C<sub>5</sub>H<sub>6</sub>N<sub>10</sub>O in P-1
functional: r²SCAN+rVV10
second-order elastic constant C<sub>24</sub>: -8.2 GPa
second-order elastic constant C<sub>25</sub>: -6.1 GPa
second-order elastic constant C<sub>26</sub>: 2.0 GPa
second-order elastic constant C<sub>34</sub>: -11.4 GPa
second-order elastic constant C<sub>35</sub>: 1.3 GPa
second-order elastic constant C<sub>36</sub>: 2.6 GPa

Ba<sub>2</sub>LaO<sub>6</sub>Pd in Fm-3m
functional: r²SCAN
second-order elastic constant C<sub>11</sub>: 252 GPa
second-order elastic constant C<sub>12</sub>: 66.3 GPa
second-order elastic constant C<sub>44</sub>: 28.8 GPa

rubidium perrhenate in I4<sub>1</sub>/a
functional: r²SCAN
second-order elastic constant C<sub>11</sub>: 34.0 GPa
second-order elastic constant C<sub>12</sub>: 18.9 GPa
second-order elastic constant C<sub>13</sub>: 15.9 GPa
second-order elastic constant C<sub>33</sub>: 32.9 GPa
second-order elastic constant C<sub>44</sub>: 12.5 GPa
second-order elastic constant C<sub>66</sub>: 14.4 GPa

Mo<sub>2</sub>TaTe<sub>6</sub> in C2/m
functional: r²SCAN+rVV10
second-order elastic constant C<sub>44</sub>: 33.8 GPa
second-order elastic constant C<sub>55</sub>: 14.5 GPa
second-order elastic constant C<sub>66</sub>: 22.2 GPa
second-order elastic constant C<sub>15</sub>: 2.9 GPa
second-order elastic constant C<sub>25</sub>: 1.5 GPa
second-order elastic constant C<sub>35</sub>: 28.7 GPa